First-principles data

Hf6FeCo [Amm2] by r²SCAN → energy above the convex hull 65 meV per atom, cohesive energy 6.03 eV per atom, DOS at EF 0.75 per eV per atom, band-structure Sommerfeld coefficient γ_band 14.16 mJ/(mol K²), ρ_calc 12.79 g/cm³, formation enthalpy with spin-orbit coupling -0.093 eV per atom
ZrTi2TaN4 [P2/m] by r²SCAN → energy above the convex hull 110 meV per atom, cohesive energy 6.96 eV per atom, DOS at EF 0.41 per eV per atom, band-structure Sommerfeld coefficient γ_band 7.68 mJ/(mol K²), ρ_calc 8.45 g/cm³, formation enthalpy with spin-orbit coupling -1.687 eV per atom
Zr2MnNi9 [P4/mmm] by r²SCAN → energy above the convex hull 43 meV per atom, cohesive energy 5.03 eV per atom, DOS at EF 0.40 per eV per atom, band-structure Sommerfeld coefficient γ_band 11.4 mJ/(mol K²), ρ_calc 8.60 g/cm³
Ru(TeO3)2 [P2_1/c] by r²SCAN → vibrational entropy at 50 K 23.4 J/(mol K), vibrational entropy at 100 K 62.1 J/(mol K), vibrational entropy at 200 K 134.1 J/(mol K), vibrational entropy at 298 K 195.3 J/(mol K), vibrational entropy at 600 K 328.5 J/(mol K), vibrational entropy at 1000 K 437.4 J/(mol K)
TiCoSi [Pnma] by r²SCAN+DMFT at 600 K with a fixed double counting → share of the density of states projected onto magnetic ions at the poorer gap edge in dynamical mean-field theory (0 if there is no gap or a wide band sets it) 0.00 %, electronic heat capacity coefficient by DMFT 7.62 mJ/(mol K²)
Ni5AuSn6 [R-3], -2.25% (0001) biaxial strain, out-of-plane dimension fixed by PBEsol+DMFT → electronic heat capacity coefficient 14.58 mJ/(mol K²)
Ni5Ge [C2/m], +1% biaxial strain in the (100) plane by PBEsol+DMFT → electronic heat capacity coefficient 33.294 mJ/(mol K²)
Au2Nb3 [I4/mmm], pressure: 3 GPa by PBEsol+DMFT → electronic heat capacity coefficient 14.635 mJ/(mol K²)
YBi12O20 [I23] by r²SCAN → energy above the convex hull 60 meV per atom, cohesive energy 4.09 eV per atom, DOS at EF 0.37 per eV per atom, band-structure Sommerfeld coefficient γ_band 28.7 mJ/(mol K²), ρ_calc 9.09 g/cm³, formation enthalpy with spin-orbit coupling -1.253 eV per atom
amorphous As42Te39Se19 by r²SCAN+rVV10 (remark: a learned potential made the glass) → vibrational entropy at 300 K 5.42 k_B per atom, phonon zero-point energy 22.5 meV per atom
MnCr2O4 [Fd-3m] by r²SCAN+U → vibrational entropy at 50 K 3.5 J/(mol K), vibrational entropy at 100 K 18.2 J/(mol K), vibrational entropy at 200 K 63.0 J/(mol K), vibrational entropy at 298 K 107.1 J/(mol K), vibrational entropy at 600 K 210.0 J/(mol K), vibrational entropy at 1000 K 294.7 J/(mol K)
V8Hg [I4/mmm] by PBEsol+DMFT → electronic heat capacity coefficient 32.238 mJ/(mol K²)
BaCaTaNbO6 [F-43m] by PBEsol+DMFT → electronic heat capacity coefficient 8.31 mJ/(mol K²)
CaSc3Ru2 [P4/mmm] by r²SCAN → energy above the convex hull 62 meV per atom, cohesive energy 4.87 eV per atom, DOS at EF 0.54 per eV per atom, band-structure Sommerfeld coefficient γ_band 7.68 mJ/(mol K²), ρ_calc 4.92 g/cm³
D019 TiCo3 [P63/mmc], (0001) surface, 8.2 Å film by PBEsol+DMFT → electronic heat capacity coefficient 32.096 mJ/(mol K²)
CoPt, (001) film, about 7 Å thick by PBEsol+DMFT → electronic heat capacity coefficient 45.46 mJ/(mol K²)
LaPu4S5 [C2/m] by r²SCAN → energy above the convex hull 8 meV per atom, cohesive energy 5.39 eV per atom, DOS at EF 0.54 per eV per atom, band-structure Sommerfeld coefficient γ_band 12.8 mJ/(mol K²), ρ_calc 9.13 g/cm³, formation enthalpy with spin-orbit coupling -2.176 eV per atom
IrPt3 [P4/mmm] by PBEsol → lowest ω_opt(Γ) (< 0 if imaginary) 81.71 cm^-1, average linear CTE at 300 K 7.723 ppm/K, macroscopic Grüneisen parameter at 300 K 2.547, Cp at 300 K 102.44 J/(mol K), S at 298.15 K 158.72 J/(mol K)
(HfO2)0.88(ZrO2)0.12 glass by r²SCAN+rVV10 (remark: a learned potential made the glass) → vibrational entropy at 300 K 2.42 k_B per atom, phonon zero-point energy 67.6 meV per atom
A15 tantalum (Ta) by r²SCAN, harmonic, at constant volume → constant-volume heat capacity at 298 K (r2SCAN, harmonic approximation) 24.1 J/(mol K); vs observed: Ta (Im-3m): heat capacity = 25 J/(mol K) (273 to 373 K)
YAuAl [P-62m] by r²SCAN → energy above the convex hull 12 meV per atom, cohesive energy 4.58 eV per atom, DOS at EF 0.52 per eV per atom, band-structure Sommerfeld coefficient γ_band 3.63 mJ/(mol K²), ρ_calc 8.32 g/cm³, formation enthalpy with spin-orbit coupling -0.911 eV per atom
Cu6Sn5 alloyed with Au at 6 of 12 Cu positions and Zn at 4 of 10 Sn positions by r²SCAN → relative formation volume 1.18 %, formation energy -0.111 eV/atom, energy relative to the lowest-energy decomposition products 0.033 eV/atom
83SiO2·10.5P2O5·6.4Li2O glass by r²SCAN+rVV10 (remark: a learned potential made the glass) → vibrational entropy at 300 K 1.73 k_B per atom, phonon zero-point energy 104 meV per atom
GdPtP [P-6m2] by r²SCAN → energy above the convex hull 0.0 meV per atom, cohesive energy 5.85 eV per atom, DOS at EF 0.28 per eV per atom, band-structure Sommerfeld coefficient γ_band 1.98 mJ/(mol K²), ρ_calc 10.92 g/cm³, formation enthalpy with spin-orbit coupling -1.470 eV per atom
Zr6NiAl2 [P-62m] by r²SCAN → energy above the convex hull 6 meV per atom, cohesive energy 5.48 eV per atom, DOS at EF 1.10 per eV per atom, band-structure Sommerfeld coefficient γ_band 23.22 mJ/(mol K²), ρ_calc 6.00 g/cm³
CsDyZnTe3 [Cmcm] by r²SCAN+rVV10 → constant-volume heat capacity (Cv, 50 K) 85.2 J/(mol K), constant-volume heat capacity (Cv, 100 K) 125.4 J/(mol K), constant-volume heat capacity (Cv, 200 K) 142.8 J/(mol K), constant-volume heat capacity (Cv, 298 K) 146.4 J/(mol K), constant-volume heat capacity (Cv, 600 K) 148.8 J/(mol K), constant-volume heat capacity (Cv, 1000 K) 149.4 J/(mol K)
Ti8Fe6IrRh [I4/mmm] by PBEsol+DMFT → electronic heat capacity coefficient 40.93 mJ/(mol K²)
Ba2MnInSe5 [Cmc2_1] by r²SCAN+rVV10 → energy above the convex hull 80 meV per atom, cohesive energy 4.11 eV per atom, DOS at EF 0.29 per eV per atom, band-structure Sommerfeld coefficient γ_band 6.21 mJ/(mol K²), ρ_calc 5.47 g/cm³
Fr2TcCl6 [Fm-3m] by r²SCAN+rVV10 → vibrational entropy at 50 K 72.9 J/(mol K), vibrational entropy at 100 K 158.4 J/(mol K), vibrational entropy at 200 K 282.6 J/(mol K), vibrational entropy at 298 K 365.4 J/(mol K), vibrational entropy at 600 K 517.5 J/(mol K), vibrational entropy at 1000 K 630.9 J/(mol K)
MgAg6Al3 [P2_1/m] by r²SCAN → energy above the convex hull 27 meV per atom, cohesive energy 3.04 eV per atom, DOS at EF 0.22 per eV per atom, band-structure Sommerfeld coefficient γ_band 5.2 mJ/(mol K²), ρ_calc 7.49 g/cm³
Mg2NiIn3 [Cmcm] by r²SCAN → energy above the convex hull 50 meV per atom, cohesive energy 2.67 eV per atom, DOS at EF 0.23 per eV per atom, band-structure Sommerfeld coefficient γ_band 3.18 mJ/(mol K²), ρ_calc 5.82 g/cm³
C6H6AgClO4 [Cmcm] by r²SCAN+rVV10 → constant-volume heat capacity (Cv, 50 K) 68 J/(mol K), constant-volume heat capacity (Cv, 100 K) 104 J/(mol K), constant-volume heat capacity (Cv, 200 K) 149 J/(mol K), constant-volume heat capacity (Cv, 298 K) 196 J/(mol K), constant-volume heat capacity (Cv, 600 K) 302 J/(mol K), constant-volume heat capacity (Cv, 1000 K) 367 J/(mol K)